## cubic iron monosilicide (FeSi) (space group Pm-3m)
PBEsol results
volume: 10.2 Å³/atom

## Mg2TeO5 (space group C2/c)
r²SCAN results
volume: 11.1 Å³/atom